Calculated properties

With r2SCAN+rVV10, we obtain for rhombohedral GaCr3VTe8 (R3m, no. 160) (temp. 600 K) a phonon frequency below which 50% of the heat is carried for a grain size of 100 nm of 36 1/cm and a phonon frequency below which 90% of the heat is carried for a grain size of 100 nm of 81 1/cm.
Calculations on orthorhombic SrCu2O3 (Cmmm, no. 65) (temp. 300 K) with DFT-r2SCAN yield a phonon frequency below which 50% of the heat is carried for a grain size of 100 nm of 103 1/cm and a phonon frequency below which 90% of the heat is carried for a grain size of 100 nm of 273 1/cm.